{"formula": "Ba2AuCuAs2", "sg": "P-6m2", "xc": "PET-OMat-S (machine-learned potential)", "unit cell volume [Å³]": 163.0, "number of atoms in the cell": 6}
{"formula": "Pb2ZrS4", "sg": "Pbam", "xc": "r2SCAN+rVV10", "unit cell volume (Z = 2) [Å³]": 345.7}
{"formula": "W3VS6Se2", "sg": "P3m1", "xc": "rVV10", "unit cell volume (12 atoms) [Å³]": 229.4}
{"formula": "InGa2Al2Sb5", "sg": "I-4m2", "xc": "GGA-PBEsol", "unit cell volume (20 atoms) [Å³]": 599.4}
{"formula": "Cr2InAs3", "sg": "Pmm2", "xc": "r2SCAN+rVV10", "unit cell volume [Å³]": 1584, "number of atoms in the cell": 78}
{"formula": "Zn2SnSiAs4", "sg": "Ama2", "xc": "SevenNet-0 (machine-learned potential)", "unit cell volume [Å³]": 783.9, "number of formula units Z": 4}
{"formula": "Cu2V3NbO8", "sg": "R-3m", "xc": "PBE+U", "unit cell volume (hexagonal axes) [Å³]": 486.4, "number of atoms in the cell": 42}
{"formula": "Ti3CuPt2", "sg": "P4/mmm", "xc": "GGA-PBEsol", "unit cell volume [Å³]": 87.60, "number of formula units Z": 1}
{"formula": "Ba3La6Fe2Co", "sg": "P-31m", "xc": "GGA-PBEsol", "unit cell volume (Z = 1) [Å³]": 403.9}
{"formula": "Mg2SnS3", "sg": "Immm", "xc": "GGA-PBEsol", "unit cell volume (12 atoms) [Å³]": 238.2}
{"formula": "Ti4Cr2Si5", "sg": "Ibam", "xc": "r²SCAN", "unit cell volume (44 atoms) [Å³]": 607.6, "volume per atom [Å³]": 13.81}
{"formula": "HfFe6Ge6", "sg": "P6/mmm", "xc": "GGA-PBE", "unit cell volume (13 atoms) [Å³]": 179.7}
{"formula": "MnFePt2", "sg": "I-4m2", "xc": "GGA-PBEsol", "unit cell volume (8 atoms) [Å³]": 109.0}
{"formula": "GaAs", "xc": "GGA-PBEsol", "unit cell volume (Z = 4) [Å³]": 181.4}
{"formula": "CrSbO3", "sg": "R-3", "xc": "r2SCAN+U", "unit cell volume (hexagonal axes, Z = 6) [Å³]": 463.8}
{"formula": "C10H6N2O2", "sg": "P-1", "xc": "r2SCAN+rVV10", "unit cell volume [Å³]": 413.6, "number of atoms in the cell": 40, "volume per atom [Å³]": 10.34}